DFT results

We ran r²SCAN on NbMnSi [#62] and found that its unit cell volume is 169.3 Å³ and its number of formula units Z is 4.
When MnCoSi [#194] is calculated with PET-OMat-S (machine-learned potential), the unit cell volume (6 atoms) is 68.00 Å³.